Ag2HgGeTe4 (space group #82); r2SCAN+rVV10; cell volume V (16 atoms) 507.0 Å³